Calculated properties

Cs₃RhCl₇ (space group P4/mbm) by r²SCAN+rVV10 → volume 31.1 Å³ per atom
scandium(III) telluride (space group Fdd2) by r²SCAN+rVV10 → shear modulus 22.0 GPa, Young's modulus 54.8 GPa, Poisson ratio 0.25, density 5.13 g/cm³, hydrostatic bulk modulus 32.9 GPa, universal anisotropy index 1.8; vs experimental value: Sc2Te3 (phase not stated): density = 5.29 g/cm³
1T-nickel ditelluride (space group P3̄m1) by HSE06+D3 (remark: D3 may have made this false) → Debye temperature 268 K
interface between lead(111) and scandium nitride (001) (rock salt type) by r²SCAN+rVV10 → spacing 2.79 Å
MgFeNi₂C (space group P4/mmm), -0.5% [100] uniaxial strain by DFT (r2SCAN) (remark: doubtful) → lowest optical phonon at the zone centre (negative if imaginary) 141.8 cm⁻¹
Y₃Co₄Ge₄ (space group Immm) by DFT (r2SCAN) → electrons per atom (filled shells, Ge 4p) 3.2, band centre from the Fermi level (filled shells, Ge 4p) -3.01 eV
Fe2PtNi5 (space group Cmmm), +1% biaxial strain in the (001) plane by WC → magnetic moment 1.20 μB per atom
Si₇C (space group P4̄3m), C 1s core level, reference: graphite, in space group 194 by DFT (r2SCAN) → binding energy from the Fermi level 283.78 eV, binding energy shift -0.62 eV, initial state part of the shift 0.48 eV, screening part of the shift -1.10 eV
HfAgIn₂ (space group P4/mmm) by DFT (r2SCAN) → resistivity times mean free path along worst axis 19.4 ×10⁻¹⁶ Ω m²
CaSnSeS (space group Pmm2) by hybrid DFT (HSE06) → computed least direct gap 0.32 eV, computed band gap with spin-orbit coupling 0.13 eV, computed least direct gap with spin-orbit coupling 0.24 eV
LaSc(BO3)2 (space group R-3) by DFT (r2SCAN) → shear modulus 51 GPa, Young's modulus 138 GPa
ordered BaTe₀.₅Se₀.₅ (space group R3̄m) by r²SCAN+rVV10 → electron density of states mass 1.0 m_e, effective density of conduction states at 300 K 2.5e+19 per cm³, distance to the next conduction band 2.46 eV, hole mass 0.78 m_e, hole density of states mass 1.3 m_e, effective density of valence states at 300 K 3.8e+19 per cm³